Simulation summary

At the r2SCAN+rVV10 level, stibnite Sb2S3 (space group Pnma, no. 62) shows a Δa/a (%) per 1% ΔV/V of 0.59, an axial strain εb (%) at a volume strain of 1% of 0.06 and a Δc/c (%) per 1% ΔV/V of 0.35.
At the r2SCAN level, rocksalt InSe shows a reflectance at 450 nm of 38 %, a reflectance at 550 nm of 19 %, a reflectance at 633 nm of 2 % and a reflectance at 650 nm of 19 %.
According to r2SCAN shifted to the HSE06 gap, orthorhombic Li5AlCl8 (space group Cmmm, no. 65) has a direct absorption onset at α = 1 μm⁻¹ of 6.91 eV, a calculated absorption onset energy minus bandgap of 0.13 eV, a direct absorption onset at α = 10 μm⁻¹ of 8.27 eV, a direct absorption coefficient at 589 nm of 0.00 per μm and a limiting efficiency of a 0.5-micrometre-thick solar cell based on the direct absorption spectrum of 0.0 %.
According to rSCAN, an orthorhombic SnPtO4(100) slab (space group Cmmm, no. 65) (9.8 Å film) (remark: doubtful: it includes the strain energy of another functional's geometry) has a γ_surf of 1.80 J m⁻².